Crystal & Symmetry & System & Method & Remark & Result \\
\hline
BiIn2GaS6 & P21/m & S monovacancy, site 2e at 0.01 0.25 0.78 & DD-RSH-CAM & further charges may be stable & transition level above valence band (+2/0) 1.67 eV; transition level below conduction band (+2/0) 1.33 eV; transition level above valence band (0/-2) 2.22 eV; transition level below conduction band (0/-2) 0.78 eV \\
Y3BiO3 & C2/m & O monovacancy, site 4i at 0.34 0 0.99 & r2SCAN with HSE06 band edges & further charges may be stable & transition level above valence band (0/-1) 0.29 eV; transition level below conduction band (0/-1) 0.42 eV; transition level above valence band (-1/-2) 0.44 eV; transition level below conduction band (-1/-2) 0.27 eV \\
dolomite (CaMg(CO3)2) & - & O monovacancy & DD-RSH-CAM & - & transition level above valence band (+2/+1) 4.23 eV; transition level below conduction band (+2/+1) 5.99 eV; transition level above valence band (+1/0) 4.81 eV; transition level below conduction band (+1/0) 5.42 eV; transition level above valence band (0/-1) 8.09 eV; transition level below conduction band (0/-1) 2.14 eV \\
MgCN2 & P63/mmc & P incorporated on the N sublattice & r2SCAN with HSE06 band edges & further charges may be stable & transition level above valence band (+1/0) 1.11 eV; transition level below conduction band (+1/0) 3.86 eV \\
4H-SiC & - & vacancy-O pair (V_Si–O_i) & HSE06 hybrid DFT & v_Si–O_i(0) can rearrange into a lower defect; v_Si–O_i can rearrange into a lower defect & transition level above valence band (+1/0) 0.70 eV; transition level below conduction band (+1/0) 2.44 eV; transition level above valence band (0/-1) 2.02 eV; transition level below conduction band (0/-1) 1.12 eV \\
RhSbS3 & Pnma & Rh monovacancy & r2SCAN with HSE06 band edges & further charges may be stable & transition level above valence band (+1/0) 0.17 eV; transition level below conduction band (+1/0) 1.07 eV; transition level above valence band (0/-1) 0.22 eV; transition level below conduction band (0/-1) 1.02 eV; transition level above valence band (-1/-3) 0.47 eV; transition level below conduction band (-1/-3) 0.78 eV \\
Li5AlO4 & Pbca & C incorporated on the O sublattice, site 8c at 0.01 0.51 0.75 & r2SCAN with HSE06 band edges & further charges may be stable & transition level above valence band (-1/-2) 5.74 eV; transition level below conduction band (-1/-2) 0.88 eV \\
HoTaO4 & C2/c & W on Ta's site & HSE06 hybrid DFT & further charges may be stable; 4f levels left out & transition level above valence band (+1/0) 3.71 eV; transition level below conduction band (+1/0) 2.00 eV; transition level above valence band (0/-1) 4.52 eV; transition level below conduction band (0/-1) 1.20 eV; transition level above valence band (-1/-3) 5.51 eV; transition level below conduction band (-1/-3) 0.21 eV \\
CaWO4 & I41/a & F incorporated on the O sublattice & HSE06 hybrid DFT & - & transition level above valence band (+1/0) 4.10 eV; transition level below conduction band (+1/0) 1.59 eV \\
Ca2SiS4 & Pnma & Si on S's site, site 8d at 0.17 0.54 0.27 & HSE06 hybrid DFT & further charges may be stable & transition level above valence band (0/-1) 3.00 eV; transition level below conduction band (0/-1) 1.26 eV; transition level above valence band (-1/-2) 3.74 eV; transition level below conduction band (-1/-2) 0.51 eV \\
triclinic Ag2Mo2O7 & - & S incorporated on the O sublattice, site 2i at 0.14 0.75 0.84 & HSE06 hybrid DFT & - & transition level above valence band (+3/+1) 0.49 eV; transition level below conduction band (+3/+1) 2.59 eV; transition level above valence band (+1/0) 0.80 eV; transition level below conduction band (+1/0) 2.28 eV \\
AgCuCdSiTe4 & I-4 & Pm incorporated on the Cd sublattice & HSE06 hybrid DFT & 4f levels left out & transition level above valence band (+1/0) 1.15 eV; transition level below conduction band (+1/0) 0.01 eV \\
ordered Cd0.75Zn0.25S & P-43m & S monovacancy & r2SCAN with HSE06 band edges & - & transition level above valence band (+2/0) 1.20 eV; transition level below conduction band (+2/0) 1.13 eV \\
beta-Si3N4 & - & C-Hf pair (C_Si–Hf_Si) & HSE06 hybrid DFT & - & transition level above valence band (-2/-3) 4.69 eV; transition level below conduction band (-2/-3) 1.09 eV \\
defect chalcopyrite ZnGa2Se4 & - & antisite Se on the Zn sublattice & HSE06 hybrid DFT & - & transition level above valence band (-1/-2) 1.91 eV; transition level below conduction band (-1/-2) 0.61 eV \\
ordered Ba0.8Sr0.2O & I4/m & F incorporated on the O sublattice, site 2b at 0 0 0.5 & HSE06 hybrid DFT & - & transition level above valence band (+1/0) 3.49 eV; transition level below conduction band (+1/0) 0.00 eV \\